Calculated properties

[HISS] Ni6Co2FeMn (P21/m) (remark: another spin order may be lower): net moment per formula unit = 15.90 μB